compound; functional; cell volume V [Å³]; number of atoms in the cell
calcium metagermanate wollastonite; DFT (r2SCAN); 434.1; 30